First-principles data

r2SCAN meta-GGA run on SrGaH5 (space group P21) finished: volume of the unit cell (14 atoms) = 169.4 Å³
PET-OMat-S (machine-learned potential) run on ZnSe finished: unit cell volume = 189.1 Å³, number of atoms in the cell = 8
r2SCAN meta-GGA run on CuMn₂S₃ (space group Cmc2₁) finished: unit-cell volume (24 atoms) = 473.5 Å³, volume per atom = 19.73 Å³
MACE-MPA-0 (machine-learned potential) run on VFe₃N (space group Pm3̄m) finished: unit cell volume (Z = 1) = 52.31 Å³
r2SCAN meta-GGA run on HfAuF₆ (space group Fm3̄m) (remark: doubtful) finished: unit cell volume (Z = 4) = 607.8 Å³, volume per atom = 18.99 Å³
Stillinger-Weber (force field) run on Cd3Hg2Te5 (space group R3m) finished: unit-cell volume (hexagonal axes) = 1016 Å³, number of formula units Z = 3
DFT (PBEsol) run on BN (space group F-43m) finished: cell volume = 46.88 Å³, number of atoms in the cell = 8
PET-OMat-S (machine-learned potential) run on AlHf₂NbO₈ (space group Cmm2) finished: conventional cell volume = 281.4 Å³, number of formula units Z = 2, volume per atom = 11.73 Å³
EAM (force field) run on Fe₂Pt (space group Fd3̄m) finished: unit cell volume = 294.7 Å³, number of atoms in the cell = 24
r2SCAN meta-GGA run on Ga₂C (space group P2/m) finished: volume of the conventional unit cell (Z = 24) = 1182 Å³
PET-MAD-S 1.6 (machine-learned potential) run on PbCdHgZn3Se6 (space group Cm) finished: cell volume V (24 atoms) = 628.2 Å³
GAM run on NiCuSb₂ (space group P3̄m1) finished: unit cell volume (Z = 1) = 76.75 Å³